{"formula": "KAlP4O12", "sg": "C2/m", "xc": "r²SCAN shifted to the HSE06 gap", "refractive index at 589 nm (at 36° from a)": 1.51, "refractive index at 589 nm (along b)": 1.52, "refractive index at 589 nm (at 25° from c)": 1.53}